DFT results

We ran r2SCAN on RuCoLa₂Si₂ [No. 115] and found that its wavelength (dip in reflectance) is 420 nm and its reflectance (dip in reflectance) is 42 %. When CuCoSc₂ [No. 123] is calculated with r2SCAN, the wavelength (dip in reflectance) is 400 nm and the reflectance (dip in reflectance) is 38 %. When Cu₂SrBaGe₂ [No. 164] is calculated with r2SCAN, the wavelength (dip in reflectance) is 400 nm and the reflectance (dip in reflectance) is 16 %. We ran r2SCAN on full-Heusler FeCo₂Ge and found that its wavelength (dip in reflectance) is 450 nm and its reflectance (dip in reflectance) is 43 %. When Zn3Al [P4/mmm] is calculated with r2SCAN, the wavelength (dip in reflectance) is 560 nm and the reflectance (dip in reflectance) is 75 %. We ran r2SCAN on Ru₅TaSc₄ [No. 123] and found that its wavelength (dip in reflectance) is 510 nm and its reflectance (dip in reflectance) is 44 %. When ZrZnSb2 [P4/mmm] is calculated with r2SCAN, the wavelength (dip in reflectance) is 400 nm and the reflectance (dip in reflectance) is 49 %. We ran r2SCAN on HfTi2Sn [P4/mmm] and found that its wavelength (dip in reflectance) is 480 nm and its reflectance (dip in reflectance) is 44 %. We ran r2SCAN on V3MoGa2C2 [P3m1] and found that its wavelength (dip in reflectance) is 560 nm and its reflectance (dip in reflectance) is 47 %. When La₂AsO₂ [No. 139] is calculated with r2SCAN, the wavelength (dip in reflectance) is 590 nm and the reflectance (dip in reflectance) is 7 %.